First-principles data

| Formula | Symmetry | Method | Result |
|---|---|---|---|
| Hf2TeSeS8 | P-1 | HSE06+D3(BJ) | volume of the unit cell 257.9 Å³; number of atoms in the cell 12 |
| orthorhombic Cd2SnGeAs4 | Ama2 | r2SCAN | volume of the unit cell 871.8 Å³; number of formula units Z 4; volume per atom 27.24 Å³ |
| trigonal In2B2PSb3 | P3m1 | HSE06 | volume of the unit cell (Z = 1) 188.2 Å³ |
| cubic ordered Mg0.75Cd0.25Se | P-43m | revPBE+D3(BJ) | volume of the unit cell 211.4 Å³; number of atoms in the cell 8 |
| orthorhombic Nd2Te3 | Pnma | optB88-vdW | volume of the unit cell 657.6 Å³; number of formula units Z 4 |
| CoPt2Ni | Pmm2 | r2SCAN | volume of the unit cell (Z = 1) 53.12 Å³ |
| cubic IrSn2 | Fm-3m | BEEF-vdW | volume of the unit cell 270.8 Å³; number of formula units Z 4; volume per atom 22.57 Å³ |
| WMoS3Se | P3m1 | PBE+D3(BJ) | volume of the unit cell 107.5 Å³; number of formula units Z 1 |
| hexagonal ZrNbGaC | P63mc | r2SCAN | volume of the unit cell (8 atoms) 124.6 Å³ |
| tetragonal Fe6GaTl | P4/mmm | PBEsol | volume of the unit cell (Z = 1) 101.0 Å³; volume per atom 12.63 Å³ |
| cubic CsAlO2 | Fd-3m | LDA | volume of the unit cell (32 atoms) 517.9 Å³ |
| Ta3NbZn12 | P-6m2 | SevenNet-l3i5 (machine-learned potential) | volume of the unit cell 254.7 Å³; number of formula units Z 1 |